DFT results

At the PBEsol+DMFT level, Ti-site Pb in Ti2GaN (space group P63/mmc) (substituted fraction x = 1/16) shows a maximum long-time d-shell magnetic moment in the paramagnetic phase of 0.125 Bohr magnetons and a max. instantaneous d moment of 1.562 Bohr magnetons.
According to r²SCAN+rVV10, AgAu2SnTe4 (space group I-42m) has an Au–Te nearest-neighbor distance of 2.70 Å, an Ag–Te nearest-neighbor distance of 2.74 Å and a Sn–Te nearest-neighbor distance of 2.81 Å.
According to r²SCAN+SOC, electron transport in Ca2ZnPN (space group P21/m) (remark: The undoped crystal's own electrons and holes change the coefficient by 10 μV/K or more up to 10¹⁸ per cm³ at 900 K, and the second set's often at heavier doping and lower temperature too. Those values hang on the gap, and on giving electrons and holes the same relaxation time. r2SCAN usually makes a gap too narrow. HSE06 gives these bands a gap of 1.69 eV) has a Seebeck coefficient at 600 K and a carrier concentration of 1e+18 cm⁻³ of -710 μV K⁻¹, a Seebeck coefficient at 600 K and a carrier concentration of 1e+19 cm⁻³ of -512 μV K⁻¹, a Seebeck coefficient at 600 K and a carrier concentration of 1e+20 cm⁻³ of -316 μV K⁻¹ and a Seebeck coefficient at 600 K and a carrier concentration of 1e+21 cm⁻³ of -135 μV K⁻¹.
At the WC level, Se-site S (site 3 of 4) in MgPb2Se3 (space group P-3m1) (substituted fraction x = 1/18) (remark: doubtful: it includes the strain energy of another functional's geometry) shows a ΔE_sub of -0.11 eV.
According to PET-MAD-S 1.6 (machine-learned potential), cubic antiperovskite Ca3AuN has a minimum optical phonon frequency ω_min at the Γ point (imaginary modes negative) of 69.06 cm⁻¹.
At the PET-OMat-S (machine-learned potential) level, Pd4Ni2Ge2Si (space group Amm2) shows a V/N of 14.0 Å³ per atom.
At the PBEsol level, Ag (space group R-3m) (remark: doubtful) shows a mean Fermi velocity ⟨v_F⟩ of 13.01 10⁵ m/s.
According to r²SCAN, LaPd2F11 (space group I4/mcm) has an energy separation ΔE to the next valence band of 0.07 eV.
According to r²SCAN, VPd15In4 (space group P4/mmm) has a V/N of 15.7 Å³ per atom.
At the PBEsol level, Zr-site Ti in Sr2ZrAlO6 (space group Fm-3m) (substituted fraction x = 1/4) (remark: doubtful) shows a ΔE_sub of 0.40 eV.
According to r²SCAN+rVV10 with HSE06 band edges, P63/mcm Hf5Ge3(10-10) on Im-3 IrP3(110) (remark: this method failed a lab check: a barrier's change between two metals on one substrate) has an electron injection barrier of 1.13 eV and a hole injection barrier of -0.436 eV.
At the LDA level, Pb2FeWO6 (space group Fm-3m) shows a DOS near E_F (about ±0.2 eV) of 0.238 states/eV per atom, a spin polarisation near the Fermi level of -99.97 % and a maximum local spin moment of 3.644 Bohr magnetons.
At the r²SCAN+rVV10 level, MgBe2As2 (space group P-3m1) shows a modulus of rigidity of 54 GPa and a Young's modulus of 132 GPa.
According to r²SCAN, CrRhPd6 (space group P4/mmm) has a Cr–Pd nearest-neighbor distance of 2.75 Å, a smallest palladium–palladium separation d_min of 2.75 Å and a Rh–Pd nearest-neighbor distance of 2.75 Å.
According to r²SCAN+rVV10, Rb5Nb2S4Br9 (space group Immm) has a theoretical minimum direct band gap of 1.93 eV.
At the r²SCAN level, Sr2Cu3 (space group Cmcm) shows a magnetization M of 0.00 μ_B/atom.
According to r²SCAN, Hf2SnC MAX phase (space group P63/mmc) has a coherence length ξ of the defect-free superconductor calculated with the r2SCAN functional of 1623 nm, a r2SCAN London penetration depth λ_L in the clean limit of 44 nm, a r2SCAN-calculated λ × mean-squared phonon energy of 345 meV² and a logarithmic average phonon frequency ω_log in r2SCAN of 17.8 meV.
According to r²SCAN, Zn2GaCr3Se8 (space group R-3m) has a V_zz(Zn) of 0.27 ×10²¹ V/m², an EFG asymmetry parameter η at the Zn site of 0.00, a modulus of the zinc nuclear quadrupole coupling e²Qq/h of 0.788 MHz, a Zn NQR frequency ν_NQR (highest line) of 0.236 MHz, a V_zz(Ga) of -0.44 ×10²¹ V/m² and an EFG asymmetry parameter η at the Ga site of 0.00.
At the r²SCAN+rVV10 level, Li2InAlSe4 (space group I-4) shows a V/N of 24.4 Å³ per atom.
At the r²SCAN with HSE06 band edges level, Br on Se's site in Sc2Se3 (space group Fddd) (site 16e at 0.37 0.12 0.12, in the growth that favours it most) (remark: further charges may be stable) shows an E_f(q = +1, E_F = E_VBM) of -1.07 eV and an E_f(q = 0, E_F = E_VBM) of 0.37 eV.
At the r²SCAN+rVV10 with HSE06 band edges level, Be vacancy in Ag2BeSnSe4 (space group I-42m) (in the growth that favours it most) shows an E_f(q = 0, E_F = E_VBM) of 1.01 eV, an E_f(q = -1, E_F = E_VBM) of 1.14 eV and an E_f(q = -2, E_F = E_VBM) of 1.61 eV.
According to r²SCAN, W2NiB2 (space group Immm) has a resistivity–mean free path product along the worst axis of 18.5 ×10⁻¹⁶ Ω m².
According to r²SCAN+rVV10, TiB(210) (FeB structure) covered by CuZn(110) has a work of separation (WoS) of 3.42 J m⁻², an adhesion energy W_ad (capped at twice the metal's surface energy) of 3.23 J m⁻², a Young contact angle θ_Y of 0 degrees and an interfacial separation of 1.64 Å.
At the r²SCAN50 level, ruthenocene (C10H10Ru) (+4.5% [100]/[001] shear strain) shows a theoretical band gap of 8.43 eV.